tetragonal LiEuBr4 (space group I4_1/a, no. 88) / r2SCAN+rVV10 / unit cell volume 666.7 Å³ / number of atoms in the cell 24 / volume per atom 27.78 Å³
GeGaBiSe (space group P3m1) / DFT (LDA) / unit cell volume (4 atoms) 105.8 Å³